Calculated properties

formula	space group	method	result
KCdSb	Pnma	DFT-PBE	cell volume 377.0 Å³; number of formula units Z 4
GeCSi2O8	P3	SevenNet-l3i5 (machine-learned potential)	unit cell volume (12 atoms) 169.2 Å³; volume per atom 14.10 Å³
NaGaSSe	I212121	HISS	unit-cell volume (16 atoms) 390.1 Å³
LiY₃Ga	Cmcm	DFT-r2SCAN	cell volume 514.4 Å³; number of formula units Z 4